crystal & symmetry & system & method & remark & result \\
\hline
BiTiRuO6 & P312 & - & r²SCAN & - & theoretical direct gap Eg^dir 0.73 eV; theoretical band gap including spin-orbit coupling 0.53 eV \\
kesterite-type Cu2ZnSnSe4 & - & electron carriers & HSE06+SOC & - & maximum power factor divided by relaxation time at room temperature with a Seebeck coefficient magnitude of at least 100 μV/K 1.2 ×10¹⁰ W/(m K² s); maximum power factor divided by relaxation time at 600 K with a Seebeck coefficient magnitude of at least 100 μV/K 4.4 ×10¹⁰ W/(m K² s); maximum power factor divided by relaxation time at 900 K with a Seebeck coefficient magnitude of at least 100 μV/K 22 ×10¹⁰ W/(m K² s) \\
Zn2CdS2Se & Cmc21 & - & B3PW91 & - & theoretical band-gap energy 2.8 eV \\
beta-GeS2 & - & Co replacing Ge, site 4e at 0.33 0.15 0.72, in the growth that favours it most & r²SCAN+rVV10 with HSE06 band edges & - & formation energy at the VBM for charge state +1 1.67 eV; formation energy at the VBM for charge state 0 2.15 eV; formation energy at the VBM for charge state -1 3.56 eV; formation energy at the VBM for charge state -2 6.13 eV; formation energy at the VBM for charge state -3 10.11 eV \\
Na2NiAlO4 & P2/m & - & r²SCAN+U & - & me* at 2° from a 1.1 m_e; conduction-band effective mass along b 1.3 m_e; electron m* at 2° relative to the a–b plane normal 3.7 m_e \\
Sr3VPO8 & R3m & - & r²SCAN & - & frequency of the lowest Γ-point optical mode (negative values denote imaginary frequencies) -63.85 1/cm \\
Ti2ON2 & P1 & - & r²SCAN & - & electron effective mass along an axis tilted 21 degrees from [101] 0.84 m_e; electron effective mass at 15° from the b axis 0.99 m_e; electron effective mass along an axis tilted 7 degrees from [10−1] 1.0 m_e \\
TiAu8Zn2 & C2/m & - & HSE & - & theoretical band-gap energy 0.0 eV \\
Ce4MgN5 & I4/mmm & - & r²SCAN & - & volume 15 Å³/atom \\
SrMg(SO4)2 & R-3 & - & r²SCAN shifted to the HSE06 gap & - & refractive index extrapolated to infinite wavelength 1.64; electronic contribution to the dielectric constant 2.70; real refractive index (589 nm) 1.65; long-wavelength Δn 0.018; birefringence at 589 nm 0.019; reciprocal dispersive power 86 \\
Sr2NiRhO5 & Cc & - & r²SCAN+U & - & electron effective mass mn* (density of states) 6.3 m_e; CB effective density of states at room temperature 4e+20 per cm³; energy separation to the next conduction band of the same spin 1.25 eV; effective mass of holes 3.8 m_e; valence band DOS mass 8.4 m_e; Nv at room temperature 6.1e+20 per cm³ \\
RbCrVCl6 & P-31c & - & MACE-MPA-0 (machine-learned potential) & - & volume 29 Å³/atom \\
α-quartz SiO2 & P3_221 & pair made of As replacing Si and C replacing O & HSE & As_Si–C_O can rearrange into a lower defect; the host may rearrange around As_Si–C_O(+2) & binding energy Eb (> 0 is attractive) for As_{Si}⁺¹ + C_{O}⁺¹ -> (As_{Si}–C_{O})⁺² 1.19 eV \\
LaYCo10 & Pmmm & - & r²SCAN & - & first-neighbor distance r(Co–Co) 2.38 angstrom; nearest-neighbour Y–Co distance 2.84 angstrom; nearest-neighbour La–Co distance 2.92 angstrom \\
C16H15ClN2O2S & P-1 & - & r²SCAN+rVV10 & - & energy above the convex hull 194 meV atom⁻¹; cohesive energy Ec 4.99 eV/atom; D_calc 1.53 g/cm^3 \\
MgCdSTe & P3m1 & +1% uniaxial strain along [0001] & GGA-PBEsol & - & volume 29 Å³/atom \\
TiZr2TaSe8 & C2/m & As substituting for Se (site 1 of 4), 1 in 16 & rVV10 & - & substitution energy 1.1 eV \\
Ga4TiO8 & C2/m & Ce replacing Ga, site 4i at 0.24 0 0.64, in the growth that favours it most & r²SCAN with HSE06 band edges & further charges may be stable & formation energy at the VBM for charge state +1 -1.06 eV \\
Tl2BaPuCl8 & P2/m & - & r²SCAN+rVV10 & - & electron effective mass mn* (density of states) 6.0 m_e; CB effective density of states at room temperature 3.7e+20 per cm³; energy separation to the next conduction band of the same spin 0.00 eV; spin splitting between the conduction band edges 1.29 eV; effective mass of holes 1.1 m_e; valence band DOS mass 0.87 m_e \\
C6H8Ag2N4O6S & P-1 & - & r²SCAN+rVV10 & - & elastic stiffness constant C11 31.9 GPa; elastic stiffness constant C12 24.0 GPa; elastic stiffness constant C13 28.1 GPa; elastic stiffness constant C22 41.5 GPa; elastic stiffness constant C23 24.2 GPa; elastic stiffness constant C33 116 GPa \\
hexagonal WO3 & P6/mmm & - & r²SCAN+SOC & The undoped crystal's own electrons and holes change the coefficient by 10 μV/K or more up to 10¹⁸ per cm³ at 600 K and up to 10¹⁹ at 900 K, and the second set's often at heavier doping and lower temperature too. Those values, of which some even have their sign reversed, hang on the gap, and on giving electrons and holes the same relaxation time. r2SCAN usually makes a gap too narrow. HSE06 gives these bands a gap of 1.68 eV & Seebeck coefficient at zero doping and 600 K with 1/τ(E) ∝ DOS(E) -767 μV K⁻¹; Seebeck coefficient at zero doping and 900 K with 1/τ(E) ∝ DOS(E) -542 μV K⁻¹ \\
InGaSe2I2 & Cm & -0.75% biaxial strain in the (010) plane & DFT-LDA & - & frequency of the lowest Γ-point optical mode (negative values denote imaginary frequencies) 27.99 1/cm \\
Hf2Ni2Ir2ZnAl & P-4m2 & - & r²SCAN & - & Vzz at the Ni nucleus 0.66 ×10²¹ V/m²; quadrupole asymmetry parameter for nickel 0.87; magnitude of CQ(Ni) 2.57 MHz; highest ν_NQR(Ni) 1.44 MHz; Vzz at the Zn nucleus 0.12 ×10²¹ V/m²; quadrupole asymmetry parameter for zinc 0.00 \\
Eu2BrClF2 & P4mm & at 300 K & r²SCAN & - & size of cubic forces relative to harmonic forces in per cent for classical thermal motion 19; percentage of the inverse lifetime of heat-carrying phonons due to four-phonon collisions 10; percentage of lattice thermal conductivity from wave-like tunnelling 5 \\
T′-Sm2CuO4 & - & - & r²SCAN & - & nearest-neighbour Cu–O distance 1.95 angstrom; nearest-neighbour Sm–O distance 2.29 angstrom \\
TaRuAs & P-6m2 & - & r²SCAN & - & theoretical band gap including spin-orbit coupling 0.00 eV \\
Ba2SrBi2 & P-3m1 & - & r²SCAN+rVV10 & - & bulk modulus K 27 GPa \\
Ta2W2Ru & I4/mmm & - & DFT-LDA & - & DOS near EF (about ±0.2 eV) 0.782 states/eV per atom \\
MgGeN2 & I-42d & Ge antisite on the N site & r²SCAN with HSE06 band edges & - & emission FWHM at room temperature for hole capture in charge state -1 0.46 eV \\
LiSr2(CN2)Br3 & Fd-3m & - & r²SCAN shifted to the HSE06 gap & - & refractive index extrapolated to infinite wavelength 1.85; electronic contribution to the dielectric constant 3.42; real refractive index (589 nm) 1.88; reciprocal dispersive power 34; photon energy at which the direct absorption coefficient reaches 1 μm⁻¹ 5.62 eV; theoretical absorption onset relative to the band gap 0.39 eV \\
MgB9N & R-3m & C replacing N & r²SCAN with HSE06 band edges & - & emission FWHM at room temperature for hole capture in charge state -1 0.46 eV \\
CaBi4S7 & C2/m & - & r²SCAN+rVV10 & - & ΔHf -0.8 eV/atom \\